Calculated properties

When A15 V3Pd (Pm-3n) is calculated with PBEsol+DMFT, the coefficient of the T-linear term in the electronic heat capacity is 26.996 mJ/(mol K²).
When the (10-10) surface of Zr2VFe3 (P63/mmc) (4.3 Å film) is calculated with PBEsol+DMFT, the coefficient of the T-linear term in the electronic heat capacity is 99.18 mJ/(mol K²).
We ran PBEsol+DMFT on tetragonal NbTaTi2C4 (P4mm, No. 99) and found that its coefficient of the T-linear term in the electronic heat capacity is 5.368 mJ/(mol K²).
We ran PBEsol+DMFT on CoRu2Ag (P4/mmm) and found that its coefficient of the T-linear term in the electronic heat capacity is 27.916 mJ/(mol K²).
When tetragonal Ga4CuPd3La2 (P-4m2, No. 115) is calculated with PBEsol+DMFT, the coefficient of the T-linear term in the electronic heat capacity is 15.36 mJ/(mol K²).
We ran PBEsol+DMFT on a (110) slab of Ag2ZrHf (about 7 Å thick, with Nb for the outermost Zr) and found that its coefficient of the T-linear term in the electronic heat capacity is 9.204 mJ/(mol K²).
When SmFe2C2 (I4/mmm) is calculated with PBEsol+DMFT, the coefficient of the T-linear term in the electronic heat capacity is 6.920 mJ/(mol K²).
We ran PBEsol+DMFT on trigonal CoIr (P-3m1, No. 164) and found that its coefficient of the T-linear term in the electronic heat capacity is 23.74 mJ/(mol K²).
When trigonal NbTaSi3C5 (P3m1, No. 156) (-2% uniaxial strain along [1-100]) is calculated with PBEsol+DMFT, the coefficient of the T-linear term in the electronic heat capacity is 10.39 mJ/(mol K²).
When Sr3Pd6Sn3AsP2 (Fmm2) is calculated with PBEsol+DMFT, the coefficient of the T-linear term in the electronic heat capacity is 10.62 mJ/(mol K²).
When rhombohedral NiCoTa2Si2 (R-3m, No. 166) is calculated with PBEsol+DMFT, the coefficient of the T-linear term in the electronic heat capacity is 20.274 mJ/(mol K²).
We ran PBEsol+DMFT on rhombohedral Ru2O3 (R-3c, No. 167) and found that its coefficient of the T-linear term in the electronic heat capacity is 8.850 mJ/(mol K²).
We ran PBEsol+DMFT on monoclinic In4Fe3 (C2/m, No. 12) (at 16 GPa) and found that its coefficient of the T-linear term in the electronic heat capacity is 85.12 mJ/(mol K²).
When a 2D sheet of trigonal RuI3 (P-31m, No. 162) (1 layer) is calculated with PBEsol+DMFT, the coefficient of the T-linear term in the electronic heat capacity is 31.056 mJ/(mol K²).
When Cu2Ga2S5 (P-3m1) (on the lattice of Mn2Ga2S5) is calculated with PBEsol+DMFT, the coefficient of the T-linear term in the electronic heat capacity is 9.333 mJ/(mol K²).
We ran PBEsol+DMFT on orthorhombic Ir2TiB4 (Immm, No. 71) and found that its coefficient of the T-linear term in the electronic heat capacity is 4.564 mJ/(mol K²).